Simulation summary

DFT-r2SCAN gives Sc₂TiPt₂In₃ (space group Amm2) a shear modulus of 53.3 GPa, a Young's modulus of 138 GPa, a Poisson ratio of 0.29, a density of 9.29 g/cm³, a hydrostatic bulk modulus of 110 GPa and a universal anisotropy index of 0.18.

DFT-r2SCAN gives ScB₃ (space group P6/mmm) a density of 2.94 g/cm³, an energy above competing phases of 319 meV/atom, a cohesive energy of 6.01 eV/atom and a states at Fermi level of 0.29 per eV per atom.

DFT-HSE06 predicts that NiPt₂Se₆ (space group C2/m) has a calculated layer band gap of 1.14 eV.

r2SCAN+rVV10 predicts that ZnBeTe₂ (space group Cm) (evaluated at temperature T = 300 K) has a lattice thermal conductivity of 16 W/(m K), an isotopically pure lattice thermal conductivity of 17 W/(m K), a lattice thermal conductivity in 100 nm grains of 6.7 W/(m K), a lattice thermal diffusivity of 11 mm²/s, an isochoric heat capacity of 1.49 MJ/(m³ K) and a heat capacity weighted anharmonic linewidth percent of frequency of 0.58.